compound	theory	remark	result
zinc-blende BeTe(100) on cubic AlAs(100), coincidence cell 2	r²SCAN+rVV10 with HSE06 band edges	-	valence band step from the substrate to the film 0.67 eV
P-4m2 AlInP2(100) [zincblende (110)] on P4mm BaTiO3(110)	r²SCAN+rVV10 with HSE06 band edges	-	valence band step from the substrate to the film 3.22 eV; conduction band step from the substrate to the film 2.13 eV
perovskite KMgH3(110) on cubic ZnGa2O4(110)	r²SCAN+rVV10 with HSE06 band edges	-	valence band step from the substrate to the film 0.69 eV; conduction band step from the substrate to the film -0.12 eV
monoclinic SrSiO3(100) on orthorhombic Ba2ZnSb2(010), coincidence cell 2	r²SCAN+rVV10 with HSE06 band edges	-	valence band step from the substrate to the film -4.95 eV; conduction band step from the substrate to the film 0.894 eV
cubic InSb(110) on perovskite NdGaO3(001)	r²SCAN+rVV10 with HSE06 band edges	4f levels left out	valence band step from the substrate to the film 3.57 eV; conduction band step from the substrate to the film -2.02 eV
cubic LiI(110) on tetragonal CuGaS2(110)	r²SCAN+rVV10 with HSE06 band edges	-	valence band step from the substrate to the film -1.29 eV; conduction band step from the substrate to the film 1.49 eV
tetragonal AgGaSe2(101) on cubic TiNiSn(110)	r²SCAN+rVV10 with HSE06 band edges	-	valence band step from the substrate to the film -0.799 eV; conduction band step from the substrate to the film -0.00556 eV
antifluorite K2Te(111) on cuprite Cu2O(111)	r²SCAN+rVV10 with HSE06 band edges	-	valence band step from the substrate to the film -0.687 eV; conduction band step from the substrate to the film 0.142 eV